First-principles data

Formula; Space group; Method; Remark; Result
a-Ti50Cu29B21; -; r2SCAN; a learned potential made the glass; ρ 5.66 g/cm³
BeSiF6; R-3; r2SCAN; -; "mass density 3.43 g/cm³; atomization energy per atom 5.04 eV/atom"
TaW7; Im-3m; r2SCAN; -; "mass density 18.94 g/cm³; E_hull (compound itself excluded from the hull) 2 meV per atom; atomization energy per atom 8.02 eV/atom; density of states at the Fermi energy 0.36 per eV per atom"
a-Ni53Fe17Co16B14; -; r2SCAN; "a learned potential made the glass; some cells are partly ordered"; ρ 8.34 g/cm³
Na3BiO4; P2/c; r2SCAN+rVV10; -; "mass density 5.56 g/cm³; E_hull (compound itself excluded from the hull) -76 meV per atom; atomization energy per atom 3.74 eV/atom"
Al2SiTe; P-4m2; r2SCAN+rVV10; -; "mass density 3.32 g/cm³; E_hull (compound itself excluded from the hull) 49 meV per atom; atomization energy per atom 3.87 eV/atom"
Ru3O4; P2/m; r2SCAN; -; "mass density 7.94 g/cm³; E_hull (compound itself excluded from the hull) 74 meV per atom; density of states at the Fermi energy 0.49 per eV per atom"
YIn17Al6O36; P1; r2SCAN; -; "mass density 6.47 g/cm³; E_hull (compound itself excluded from the hull) 35 meV per atom; atomization energy per atom 5.07 eV/atom"